Computed values

Formula  Symmetry  System  Method  min. optical phonon freq. at Γ (imag. as negative) [cm-1]
MnP-type NiSi  Pnma  +2% biaxial strain in the (100) plane, other dimensions held  r²SCAN  147.6
O5 Si1 V2  I4₁/amd  -  GGA-PBEsol  120.2
Al2 Cu1 Pt1  Imm2  -  MACE-MPA-0 (machine-learned potential)  88.40
Cd1 Hg2 Te5 Zn2  Imm2  -  Stillinger-Weber (force field)  33.36
SrCu4Ge3  P4/mmm  -  GGA-PBEsol  26.60
Al1 In1 Se1 Te3 Zn1  P1  -  r²SCAN  60.42
Au2 S3 Sc2 Se1  Cm  -  r²SCAN  47.83
Au1 Cu1 Pd4 Sn2  Pmmm  -  LDA  63.22